Simulation summary

Ta2MoGe2Si4 (C222); LDA (remark: doubtful: it includes the strain energy of another functional's geometry); formation enthalpy -0.44 eV atom⁻¹
InMgCsF6 (Imma); r²SCAN; formation enthalpy -3.25 eV atom⁻¹
NbGdSiN4 (Pna21); r2SCAN+rVV10; formation enthalpy -1.40 eV atom⁻¹
SnGa2Sc2O8 (C2/m); vdW-DF2 (remark: doubtful: it includes the strain energy of another functional's geometry); formation enthalpy -2.54 eV atom⁻¹
Fe4RuV (F-43m); WC (remark: doubtful: it includes the strain energy of another functional's geometry); formation enthalpy 0.07 eV atom⁻¹
caustic potash (Cmc21); r²SCAN; formation enthalpy -1.44 eV atom⁻¹; vs measured: KOH (P21/m): formation enthalpy -425.85 kJ/mol (298 K)
Al2IrRu2Mo (I4mm); LDA (remark: doubtful: it includes the strain energy of another functional's geometry); formation enthalpy -0.56 eV atom⁻¹
NiCuCs2Cl6 (I4/mmm); r2SCAN+U+rVV10; formation enthalpy -1.47 eV atom⁻¹
W2TiC2 (Immm); r²SCAN; formation enthalpy -0.37 eV atom⁻¹
VTiSi2 (Pmn21); LDA (remark: doubtful: it includes the strain energy of another functional's geometry); formation enthalpy -0.65 eV atom⁻¹
Os6BSi2 (P-62m); PBEsol; formation enthalpy 0.02 eV atom⁻¹
Ga3SrBa3 (P63/mmc); r²SCAN; formation enthalpy -0.42 eV atom⁻¹
CuPt3La2Si4 (P-4m2); r²SCAN; formation enthalpy -1.06 eV atom⁻¹
nickel disulphide (Pnnm); LDA; formation enthalpy -0.50 eV atom⁻¹; vs measured: NiS2 (cubic, Pa-3): formation enthalpy -131.38 kJ/mol (298.15 K)
Ge3P2As (C2/m); PET-OMAD-S (machine-learned potential); formation enthalpy -0.01 eV atom⁻¹
ZnCu3Ni4 (I4/mmm); MACE-MPA-0 (machine-learned potential); formation enthalpy -0.01 eV atom⁻¹
ThSi2-type yttrium disilicide (I41/amd); RPA@r2SCAN; formation enthalpy -0.50 eV atom⁻¹
selenious anhydride (P42/mbc); r2SCAN0; formation enthalpy -0.64 eV atom⁻¹; vs measured: formation enthalpy -56.36 kcal/mol (291 K)
Bi2Au2Ca3 (Cmmm); r2SCAN+rVV10; formation enthalpy -0.86 eV atom⁻¹
Ga2MnBa4S6F4 (Cmce); r²SCAN; formation enthalpy -2.51 eV atom⁻¹
Zr2Mo3Co (R-3m); r²SCAN; formation enthalpy -0.09 eV atom⁻¹
CuGa0.9Sc0.1O2 (R-3m), randomly substituted solid solution; r²SCAN; formation enthalpy -1.61 eV atom⁻¹
Sc2STe2 (Cm); r2SCAN+D3(BJ); formation enthalpy -1.49 eV atom⁻¹
GaPtNi (C2/m); r²SCAN; formation enthalpy -0.48 eV atom⁻¹
Cd3(AsO4)(BO3) (Pna21); r²SCAN; formation enthalpy -1.66 eV atom⁻¹
Cr2KF12 (P-1); r2SCAN+U+rVV10; formation enthalpy -2.32 eV atom⁻¹
Ti2Mn2Pd2AlGe (P-4m2); HSE06; formation enthalpy -0.18 eV atom⁻¹
Pd3Ni3Mo2W (Pmmn); r²SCAN; formation enthalpy 0.02 eV atom⁻¹
Zn4Au3Ag (R-3m); r²SCAN; formation enthalpy -0.19 eV atom⁻¹
Cu2Au4Zn5 (P2/m); r²SCAN; formation enthalpy -0.14 eV atom⁻¹
C8H8Br2Pt (P21/c); r2SCAN+rVV10; formation enthalpy 0.00 eV atom⁻¹
ZrSn2S3Te3 (P3m1); r2SCAN+rVV10; formation enthalpy -0.69 eV atom⁻¹